Formula & Space group & Method & Result \\
\hline
InLi₃ & Fm-3m & MACE-MPA-0 (machine-learned potential) & unit cell volume (Z = 4) 300.5 Å³; volume per atom 18.78 Å³ \\
In₅RhLa₃ & P-62m & DFT-r2SCAN & unit cell volume 241.3 Å³; number of formula units Z 1; volume per atom 26.81 Å³ \\
KNaSeO₄ & I-4 & DFT-PBEsol & unit cell volume 288.2 Å³; number of atoms in the cell 14 \\
MgHg2S3 & Imm2 & DFT-PBEsol & unit cell volume (12 atoms) 292.7 Å³ \\
ZnCaO₂ & Pnma & DFT-r2SCAN & unit cell volume (Z = 4) 190.2 Å³; volume per atom 11.89 Å³ \\
Ca₃GeAs & Pm-3m & DFT-PBE & unit cell volume 166.8 Å³; number of atoms in the cell 5 \\
ZnNa₂Ge₂Se₆ & I4/mcm & PBE+D3 & unit cell volume 1097 Å³; number of formula units Z 4; volume per atom 24.94 Å³ \\
Fe4CoBi4 & I4/m & DFT-PBEsol & unit cell volume (18 atoms) 347.9 Å³ \\
TaSn₂Se₄Te₂ & P3m1 & rVV10 & unit cell volume (9 atoms) 248.6 Å³ \\
Al2Ga3N4P & Imm2 & r²SCAN+SOC & unit cell volume 250.5 Å³; number of atoms in the cell 20 \\
Rb2Li2ZrTe4 & C222 & WC & unit cell volume 625.3 Å³; number of atoms in the cell 18 \\
beta-dimolybdenum nitride & - & DFT-r2SCAN & unit cell volume (12 atoms) 143.5 Å³ \\
Ti4VSe8 & C2/m & DFT-r2SCAN & unit cell volume 545.5 Å³; number of atoms in the cell 26 \\
Co₂SiB₂ & Immm & DFT-r2SCAN & unit cell volume (Z = 4) 182.8 Å³ \\
Pd8Ge2As & C2/m & DFT-r2SCAN & unit cell volume (22 atoms) 334.6 Å³ \\
NbRh2Al & Fm-3m & BLYP & unit cell volume 253.9 Å³; number of atoms in the cell 16; volume per atom 15.87 Å³ \\